monoclinic CoNi2Al4 [No. 12]
functional: PET-OMat-S (machine-learned potential)
unit-cell volume (14 atoms): 183.8 Å³
volume per atom: 13.13 Å³

2H-silver
functional: DFT (LDA)
unit-cell volume: 32.20 Å³
number of atoms in the cell: 2